Computed values

With PBE, we obtain for rock salt MgS a conventional cell volume of 143.0 Å³, a number of formula units Z of 4 and a volume per atom of 17.88 Å³.
With HSE12s, we obtain for CoAgPtNiAl4 (Pmmm) (remark: doubtful: it relaxed to a cell whose proportions differ from the given one's by over 8%) a unit cell volume of 108.8 Å³ and a number of formula units Z of 1.
With r2SCAN+U, we obtain for triclinic Zn5Be4Fe3Si6O24 (P1) a unit cell volume of 469.1 Å³ and a number of formula units Z of 1.
With MACE-MPA-0 (machine-learned potential), we obtain for orthorhombic SrGa2Te4 (Cccm) a unit cell volume of 959.8 Å³, a number of atoms in the cell of 28 and a volume per atom of 34.28 Å³.